At the r²SCANh level, orthorhombic BaAl4S7 (Pmn21) shows a calculated Eg (direct) of 4.42 eV, a density of 2.83 g/cm³ and an E_hull (compound itself excluded from the hull) of -1 meV per atom.
At the PBEsol, for the best-conducting or the mean polarisation level, hexagonal Sr6PdCd2 (P-62m) (wavelength: 633, thickness: 10) shows a ħω_p of the lowest plasmon (most conductive polarisation or polarisation average) of 8.25 eV.
At the DFT (PBE) level, cubic ZrSc3N4 (Pm-3m) shows a formation enthalpy of -1.9 eV atom⁻¹.
According to r²SCAN+D3, ZrNI (Cmcm) has a density of 5.55 g/cm³ and an E_hull (compound itself excluded from the hull) of 32 meV per atom. As measured, ZrNI (FeOCl type, Pmmn) has a density of 5.31 g/cm³ (X-ray density, X-ray powder diffraction).
According to DFT (PBEsol), monoclinic ordered Si0.5Sn0.5 (Cm) has a lattice constant a of 7.307 Å, a lattice constant b of 4.219 Å and a unit-cell parameter c of 17.57 Å.
According to r²SCAN+rVV10, monoclinic PbICl3 (C2/m) has a frequency of the lowest Γ-point optical mode of 28 cm-1 and a max. Gamma-point phonon frequency (incl. LO/TO splitting) of 280 cm-1.
At the DFT (PBEsol) level, rhombohedral CeThO4 (R-3m) (temperature: 300) shows a κL in the highest-conductivity direction (BTE, PBEsol, 300 K) of 10.97 W/(m K), a smallest eigenvalue of κ_lat (PBEsol, phonon BTE, T = 300 K) of 10.13 W/(m K), a ratio of κph in the most conductive direction to that in the least conductive (300 K, Boltzmann equation, PBEsol) of 1.08, a PBEsol-BTE mean phonon thermal conductivity at 300 K neglecting phonon-isotope scattering of 10.70 W/(m K), an average phonon linewidth-to-frequency ratio at 300 K from the Boltzmann transport equation with PBEsol of 2.1 % and a κC/(κP + κC) at T = 300 K (PBEsol phonon BTE) of 4 %.
At the r2SCAN meta-GGA level, cubic Mg2NiGa (F-43m) shows an average volume per atom of 15 Å3/atom.
According to DFT (PBE), L12 Pt3Pb has a density of 18.68 g/cm³, an E_hull (compound itself excluded from the hull) of 40 meV per atom, a cohesive energy per atom of 4.96 eV atom⁻¹ and an electronic density of states at the Fermi level N(EF) of 0.32 per eV per atom.
According to DFT (PBEsol), cubic AgMoO3 (Pm-3m) (wavelength: 633, thickness: 200) has a smallest principal value of ħω_p of 4.92 eV, a width of the transparency window above the lowest plasmon of 0.00 eV, a reflectance at 633 nm of 13 %, a plasmonic quality factor −ε1/ε2 at 633 nm of 0.00, a L* value of 51 and an a* of -6.
According to PET-OMAD-S (machine-learned potential), tetragonal LaAgSb2 (P4/nmm) (at p = 8 GPa) has a VRH shear modulus G of 42.87 GPa, a Young's modulus (Voigt–Reuss–Hill average) of 112.0 GPa, an elastic stiffness constant C11 of 150.3 GPa, an elastic stiffness constant C12 of 87.22 GPa, an elastic stiffness constant C13 of 69.66 GPa and an elastic stiffness constant C33 of 121.5 GPa.
According to rigid-ion Morse (force field), tetragonal SrMgO2 (P4/mmm) (remark: doubtful: the cell and its end members may not have kept one structure) has a mixing energy relative to SrO and MgO in the Fm-3m structure of 349.5 meV per atom.
At the DFT (PBEsol) level, rhombohedral Na2TaNbO6 (R3) shows an electron band mass of 0.61 m_e.
According to r2SCAN meta-GGA, Cs3Co2O5 (C2/m) has a net magnetic moment μ of 0.0 μB/atom.
According to DFT (PBE), B2 ZrRu (Pm-3m) has an elastic stiffness constant C44 of 63.34 GPa, a Poisson's ratio from the Hill-averaged bulk and shear moduli of 0.313, a polycrystalline longitudinal sound velocity of 5.649 km/s, a transverse sound velocity vt of the polycrystalline aggregate of 2.949 km/s and a θD from the mean sound velocity of 378.7 K.
According to DFT (PBEsol), Cu3Au-type Sc3In (remark: without LO-TO splitting) has a highest optical phonon frequency at Γ of 232 cm-1.